DFT results

RbAgC₂ (P4₂/mmc) by r2SCAN => calculated bandgap energy 2.84 eV
BiGaSe₃ (C2/m) by HSE06 => calculated bandgap energy 1.06 eV
NaHgBi₂ (P4/mmm) by r²SCAN+rVV10 => calculated bandgap energy 0.00 eV
Tl₃OBr (Pmma) by HSE06 => calculated bandgap energy 1.04 eV
rutile MgF₂, at 7.5 GPa by GW (G0W0@PBE) => calculated bandgap energy 11.93 eV [measured: MgF2 (P42/mnm) at ambient pressure: band gap 12.2 eV]
HfZrV₂N₄ (P4/mmm) by HSEsol => calculated bandgap energy 0.00 eV
TiSiC₂ (R3m), +2% biaxial strain parallel to (0001) by WC => calculated bandgap energy 1.27 eV
RuP₈ (C2/m) by r²SCANh => calculated bandgap energy 0.28 eV
GaAlN2 (R3m), +1.6% biaxial strain in the (0001) plane by GW (G0W0@PBE) => calculated bandgap energy 3.84 eV
CSi₃ (Fmm2) by LAK => calculated bandgap energy 0.00 eV
Li₄MgSeS₂ (R3m) by HSE06 => calculated bandgap energy 4.18 eV
In₂AlAs₃ (I4̄m2), cell parameters taken from In₂AlP₃ by HSE06@PBE => calculated bandgap energy 1.74 eV
CdFe₂Se₄ (P222) by r²SCAN+rVV10 => calculated bandgap energy 0.71 eV
RbPS₂ (Imma) by HSE06+D3 => calculated bandgap energy 0.31 eV
CsVOF₄ (P4) by HSE06 => calculated bandgap energy 5.33 eV
NaBiF₄ (P3) by HSE06 => calculated bandgap energy 6.38 eV
NaInS2 (I41/amd) by HSE06 => calculated bandgap energy 2.41 eV [measured: NaInS2 (R-3m): band gap 2.3 eV]
Zr2N2O (C2/m) by HSE06@PBE => calculated bandgap energy 3.12 eV
Li₃CaCu₂ (Cmmm) by r2SCAN => calculated bandgap energy 0.00 eV
Rb₂BrCl₅ (R3̄m) by DD-r²SCANH with spin-orbit coupling => calculated bandgap energy 4.85 eV
Li₃TaS₄ (I4̄2m) by r²SCANh => calculated bandgap energy 3.81 eV
WXeBr₆ (C2/c), non-spin-polarized by r²SCAN+rVV10 => calculated bandgap energy 1.28 eV
Ba₃ZnNb₂O₉ (P3̄m1) by HSE06 => calculated bandgap energy 4.35 eV
La₂NiGeO₆ (P4/mmm) by AM05 => calculated bandgap energy 0.00 eV
Ti₂AlN MAX phase, -3% biaxial strain parallel to (0001) by PBEsol => calculated bandgap energy 0.00 eV [measured: unstrained Ti2AlN (MAX phase, P63/mmc): band gap 0 eV (a metal, no gap)]
BaMg2Ga2N4 (Cm) by HSE06 => calculated bandgap energy 3.15 eV
3C-SiC by rSCAN => calculated bandgap energy 1.74 eV [measured: band gap 2.3 eV (β (cubic, 3C))]
Co₃Be₄As (R3̄m), non-spin-polarized by r2SCAN => calculated bandgap energy 0.00 eV
ScAlN₂ (R3̄m), +0.8% biaxial strain parallel to (0001) by HSE06 => calculated bandgap energy 1.92 eV
TiNb (Cmmm) by PBE => calculated bandgap energy 0.00 eV
1T-VTe2 (P-3m1), +3% uniaxial strain along [0001] by LDA => calculated bandgap energy 0.00 eV
B₂CSe (I4̄2d) by r2SCAN => calculated bandgap energy 1.05 eV